Computed values

At the r2SCAN+rVV10 level, a film of hexagonal Hf5Si3(10-10) on rhombohedral ZnSnF6(01-12) (remark: this method failed a lab check: work of separation) shows an ideal work of separation (W_sep) of 3.78 J m⁻².
At the r2SCAN level, V8Ga4CN3 (P-3m1, #164) shows an ωp of 2.86 eV, an rms band velocity at the Fermi level of 2.32 ×10⁵ m/s, a resistivity–mean free path product (ρλ) of 15.6 ×10⁻¹⁶ Ω m², a ħω_p,min of 1.06 eV, a ħω_p (max) of 3.42 eV and a ρλ along the most favorable axis of 11.2 ×10⁻¹⁶ Ω m².
According to PBEsol, Ag2AuSn4 (C2/m) has a ΔEf of -0.07 eV/atom.
According to DD-RSH-CAM, interstitial Ag in TlAgTe (Pnma) has a transition level ε(+/0) measured from the VBM of 1.07 eV and a donor ionization energy (+/0) of 0.00 eV.
According to r2SCAN, Hf2CoIr (P4/mmm) has a magnitude of ms(Co) with SOC of 1.63 μB, a magnitude of ms(Ir) with SOC of 0.20 μB and a net spin moment μS from a spin-orbit calculation of 0.17 μB per formula unit.
According to r2SCAN+rVV10, Y3Te2Se2(201) (C2/m, #12) has a surface formation energy of 0.64 J m⁻².
According to r2SCAN, Na2Y2B2TeO10 (P21/c, #14) has a principal EFG component Vzz at the Na site of -1.02 ×10²¹ V/m², an asymmetry parameter of the electric field gradient at Na of 0.35, a Na quadrupolar coupling magnitude of 2.57 MHz, a frequency of the uppermost Na NQR line of 1.31 MHz, a principal EFG component Vzz at the Y site of -4.07 ×10²¹ V/m² and an asymmetry parameter of the electric field gradient at Y of 0.37.
At the r2SCAN level, molybdenum nitride (Mo2N) (Pmm2, #25) shows a C44 of 129 GPa, a C55 of 3.5 GPa and a C66 of 147 GPa.
According to rev-vdW-DF2, Ti3S2Se2Te2 (P3m1, #156) has a volume of 22.4 A^3/atom.
At the r2SCAN level, scandium gallium silicide (ScGaSi) (Cmcm, #63) shows an ωp of 5.42 eV, an rms band velocity at the Fermi level of 6.20 ×10⁵ m/s, a resistivity–mean free path product (ρλ) of 11.7 ×10⁻¹⁶ Ω m², a ħω_p,min of 3.92 eV, a ħω_p (max) of 7.35 eV and a ρλ along the most favorable axis of 6.77 ×10⁻¹⁶ Ω m².
According to r2SCAN, the Hf-Mo-Mn compound HfMo2Mn9 (Cm, #8) has a saturation magnetization of 0.28 T and a spin polarisation at the Fermi level of 9 %.
At the r2SCAN level, the Eu-Cd-Sn compound EuCdSn (P63mc, #186) shows a small-sphere absorption in water over the 400–700 nm range of 11 μm²/μm³ and a small-sphere absorption in water over the 700–1350 nm range of 2.5 μm²/μm³.
At the r2SCAN+rVV10 level, RbTlGeSe3 (C2/m, #12) shows a principal EFG component Vzz at the Ge site of 5.86 ×10²¹ V/m², an asymmetry parameter of the electric field gradient at Ge of 0.96, a Ge quadrupolar coupling magnitude of 27.8 MHz and a frequency of the uppermost Ge NQR line of 4.27 MHz.
According to HSE06, indium tungsten oxide (InWO2) (C2/m, #12) has a highest W on-site moment magnitude within atom-centered spheres of 1.27 μB.
At the r2SCAN with HSE06 band edges level, antimony on the germanium site (SbGe) in AgGeSiP3 (Cm, #8) (at the chemical potential limit most favorable to the defect) shows a formation energy at the VBM for charge state +1 of 1.63 eV, a formation energy at the VBM for charge state 0 of 1.56 eV and a formation energy at the VBM for charge state -1 of 1.61 eV.
According to r2SCAN, strontium iridium copper carbide (Sr2IrCuC) (P4/mmm, #123) has a ΔEf of -0.13 eV/atom.